DFT results

Mn3Ti2Sb2 [R3m], 121Sb Mössbauer spectroscopy
functional: r2SCAN
mean IS (vs. InSb): 2.69 mm/s

Pd3RhSr2Sb4 [P-4m2], 121Sb Mössbauer spectroscopy
functional: r2SCAN
mean IS (vs. InSb): 0.43 mm/s

SnSc6Sb5 [C2/m], 121Sb Mössbauer spectroscopy
functional: r²SCAN+rVV10
mean IS (vs. InSb): 1.20 mm/s

Pt4RhBa2Sb3 [P-4m2], 121Sb Mössbauer spectroscopy
functional: r2SCAN
mean IS (vs. InSb): 1.14 mm/s